Compound  Symmetry  Theory  Result
tetragonal CaCu6Ga2  P4/mmm  PBEsol  volume of the conventional unit cell 131.1 Å³; number of atoms in the cell 9
InAl3As4  I-42m  PET-OMat-S (machine-learned potential)  unit-cell volume 398.0 Å³; number of formula units Z 2; volume per atom 24.87 Å³
trigonal TaCo2P2  P-3m1  MACE-MPA-0 (machine-learned potential)  unit cell volume (5 atoms) 65.02 Å³; volume per atom 13.00 Å³
monoclinic Ga4As3P  Cm  GFN1-xTB (tight binding)  volume of the unit cell 377.5 Å³; number of atoms in the cell 16
TaBTe  R-3m  r2SCAN+D3(BJ)  cell volume (hexagonal axes, 18 atoms) 300.6 Å³; volume per atom 16.70 Å³
tetragonal ZrPt7Si2  I4/mmm  r2SCAN  volume of the unit cell 315.2 Å³; number of formula units Z 2; volume per atom 15.76 Å³
hexagonal BiNbAs2Cl2  P-6m2  PBE+D3(BJ)  cell volume V (Z = 1) 129.7 Å³; volume per atom 21.61 Å³
orthorhombic Sc4As3Te  Cmmm  r2SCAN+rVV10  unit cell volume 343.0 Å³; number of formula units Z 2
tetragonal Ca2AgCuS2F2  P-4m2  r2SCAN  volume of the conventional unit cell 129.1 Å³; number of formula units Z 1
cubic Ba2InIrO6  Fm-3m  r2SCAN  unit-cell volume 556.8 Å³; number of formula units Z 4; volume per atom 13.92 Å³
tetragonal Ba2ZrTiO6  P4mm  MACE-MPA-0+D3(BJ) (machine-learned potential)  volume of the unit cell 141.8 Å³; number of formula units Z 1
tetragonal NaCaIrH6  I-4m2  MACE-MPA-0 (machine-learned potential)  unit-cell volume (Z = 2) 189.6 Å³